Simulation summary

r2SCAN+rVV10 predicts that Br6Hg2Sn in P-1 has a density-of-states mass md* for holes of 4.2 m₀, an effective DOS Nv (T = 300 K) of 2.2e+20 cm^-3 and a splitting of the top two valence bands of 0.93 eV.

r2SCAN+rVV10 predicts that UOI in C2/m has a density-of-states mass md* for holes of 12 m₀, an effective DOS Nv (T = 300 K) of 1e+21 cm^-3 and an energy separation to the next valence band of the same spin of 0.00 eV.

r2SCAN+rVV10 gives SbAsSe3 in P21/m a density-of-states mass md* for holes of 2.3 m₀, an effective DOS Nv (T = 300 K) of 8.9e+19 cm^-3 and a splitting of the top two valence bands of 0.20 eV.

r2SCAN+U+rVV10 predicts that CrOF in Pmmn has a density-of-states mass md* for holes of 3.0 m₀, an effective DOS Nv (T = 300 K) of 1.3e+20 cm^-3 and an energy separation to the next valence band of the same spin of 0.64 eV.

r2SCAN+rVV10 predicts that BaSe2F10 in C2/c has a density-of-states mass md* for holes of 8.5 m₀, an effective DOS Nv (T = 300 K) of 6.3e+20 cm^-3 and a splitting of the top two valence bands of 0.00 eV.

r2SCAN+rVV10 predicts that tin monoxide in Pbcm has a density-of-states mass md* for holes of 4.5 m₀, an effective DOS Nv (T = 300 K) of 2.4e+20 cm^-3 and a splitting of the top two valence bands of 0.00 eV.

r2SCAN+rVV10 predicts that BaAl2Br8 in P2/c has a density-of-states mass md* for holes of 3.4 m₀, an effective DOS Nv (T = 300 K) of 1.6e+20 cm^-3 and a splitting of the top two valence bands of 0.00 eV.

r2SCAN+rVV10 predicts that RbBiSnS3 in P21/m has a density-of-states mass md* for holes of 3.3 m₀, an effective DOS Nv (T = 300 K) of 1.5e+20 cm^-3 and a splitting of the top two valence bands of 0.23 eV.

r2SCAN+rVV10 predicts that kalicinite (potassium bicarbonate) has a density-of-states mass md* for holes of 7.6 m₀, an effective DOS Nv (T = 300 K) of 5.2e+20 cm^-3 and a splitting of the top two valence bands of 0.00 eV.

r2SCAN+rVV10 gives C8H6O5Zn in Pca2_1 a density-of-states mass md* for holes of 9.4 m₀, an effective DOS Nv (T = 300 K) of 7.2e+20 cm^-3 and a splitting of the top two valence bands of 0.00 eV.

r2SCAN+rVV10 predicts that AuInSe2 in P-1 has a density-of-states mass md* for holes of 1.6 m₀, an effective DOS Nv (T = 300 K) of 5.1e+19 cm^-3 and a splitting of the top two valence bands of 0.16 eV.

r2SCAN+rVV10 predicts that HPbS in P2_1/c has a density-of-states mass md* for holes of 1.5 m₀, an effective DOS Nv (T = 300 K) of 4.8e+19 cm^-3 and a splitting of the top two valence bands of 0.08 eV.

r2SCAN+rVV10 predicts that CdF2O2Pb2 in C2/m has a density-of-states mass md* for holes of 5.8 m₀, an effective DOS Nv (T = 300 K) of 3.5e+20 cm^-3 and a splitting of the top two valence bands of 0.74 eV.

HSE06 gives Se4Ti3 in C2/m a density-of-states mass md* for holes of 2.3 m₀ and an effective DOS Nv (T = 300 K) of 8.8e+19 cm^-3.

r2SCAN+rVV10 predicts that C14H9Cu2N5S2 in P21 has a density-of-states mass md* for holes of 3.6 m₀, an effective DOS Nv (T = 300 K) of 1.7e+20 cm^-3 and a splitting of the top two valence bands of 0.00 eV.

r2SCAN+rVV10 gives Pd2Se3 in Cmcm a density-of-states mass md* for holes of 1.7 m₀, an effective DOS Nv (T = 300 K) of 5.4e+19 cm^-3 and a splitting of the top two valence bands of 0.31 eV.

r2SCAN+rVV10 gives ordered Sn0.25Ge0.75Se in Pm a density-of-states mass md* for holes of 1.0 m₀, an effective DOS Nv (T = 300 K) of 2.7e+19 cm^-3 and a splitting of the top two valence bands of 0.30 eV.

r2SCAN+rVV10 gives F6PoTc in C2/m a density-of-states mass md* for holes of 6.3 m₀, an effective DOS Nv (T = 300 K) of 3.9e+20 cm^-3 and an energy separation to the next valence band of the same spin of 0.03 eV.